SC16 gallium arsenide (#205) / r2SCAN / lattice constant a 6.961 Å
Ba2DyCu4O8 (Cmmm) / r2SCAN / modulus of rigidity 50.9 GPa / Young's modulus 134 GPa / Poisson's ratio 0.31 / calculated density 6.76 g/cm³ / B 112 GPa / universal anisotropy index (5G_V/GR + KV/KR − 6) 1.9
mercurous tungstate (Hg₂WO₄) (#15) / HSE06 / calculated band gap 2.79 eV
W₄Ta₃ (#139) / r2SCAN / CIELAB lightness L* 78 / a* (CIELAB colour) 1 / b* coordinate in CIELAB colour space 3 / metric chroma C*ab 3
Ti₃FeS₆ (#163), (11-20) facet, terminated by S (out of 3 S), with 2 S (out of 3 S), FeTi₃, 3 S, 3 S and FeTi₃ beneath / r2SCAN / E_vac − EF 5.50 eV
Al₅C₃N (#194), at 600 K / r2SCAN / 50% thermal conductivity accumulation frequency at 100 nm grain size 215 cm^-1 / 90% thermal conductivity accumulation frequency at 100 nm grain size 459 cm^-1
Rh₂MoV₃ (#65) / r2SCAN / ρλ product along the least favorable axis 13.3 ×10⁻¹⁶ Ω m² / degree of spin polarization of the current 2 %
gamma-indium monoselenide / rev-vdW-DF2 / lowest optical phonon frequency at Γ (imaginary shown as negative) 38.38 cm^-1 / direction-averaged lattice contribution to the thermal conductivity at room temperature 6.614 W/(m·K) / basal-plane (⊥ c) lattice thermal conductivity at room temperature 9.147 W/(m·K) / lattice thermal conductivity parallel to c (300 K) 1.548 W/(m·K) / κl,avg (300 K, no isotope scattering) 6.734 W/(m·K) [experiment: thermal conductivity 1.74 W/(m K) (γ, along c), thermal conductivity 8.5 W/(m K) (γ, in the basal plane), thermal conductivity 0.76 W/(m K) (γ, along c)]